Calculated properties

stannic sulfide (SnS$_2$) [#227], interstitial Zn atom (Zn$_{i}$) | a hydrogen-like model (on r2SCAN's band mass) (remark: a hydrogen-like estimate) | ionization energy of the deepest defect level, measured from the nearer band edge: 0.17 eV
ordered CuIn$_{0.5}$Ga$_{0.5}$TeSe [#5], Sb incorporated on the Te sublattice (Sb$_{Te}$) | r2SCAN+rVV10, against HSE06's band edges | ionization energy of the deepest defect level, measured from the nearer band edge: 0.24 eV | acceptor energy level E$_A$ measured from the top of the valence band: 0.24 eV | classical capture barrier: 1.70 eV | photon energy at the acceptor emission maximum: 0.67 eV
AlHg$_2$AgSe$_4$ [#121], interstitial Co atom (Co$_{i}$) | r2SCAN+rVV10, against HSE06's band edges | ionization energy of the deepest defect level, measured from the nearer band edge: 0.06 eV
ordered K$_{0.5}$Na$_{0.5}$GaO$_2$ [#5], Zn incorporated on the Ga sublattice (Zn$_{Ga}$) | r2SCAN, against HSE06's band edges | ionization energy of the deepest defect level, measured from the nearer band edge: 1.80 eV | acceptor energy level E$_A$ measured from the top of the valence band: 1.80 eV
SnBeAsP [#9], Cd incorporated on the Sn sublattice (Cd$_{Sn}$) | r2SCAN, against HSE06's band edges | ionization energy of the deepest defect level, measured from the nearer band edge: 0.24 eV
LuTaO4 [P2/c], Lu on Ta's site | r2SCAN, against HSE06's band edges | ionization energy of the deepest defect level, measured from the nearer band edge: 1.74 eV
o-trizirconium tetranitride, interstitial Be atom (Be$_{i}$) | a hydrogen-like model (on r2SCAN's band mass) (remark: a hydrogen-like estimate) | ionization energy of the deepest defect level, measured from the nearer band edge: 0.03 eV